Task: estimate the revTPSS result for orthorhombic Al3GaSb3As (Pmm2).
Answer: conventional cell volume 221.5 Å³ and number of formula units Z 1

Task: estimate the r2SCAN result for orthorhombic InPt4Sc3 (Pmma).
Answer: conventional cell volume (16 atoms) 282.6 Å³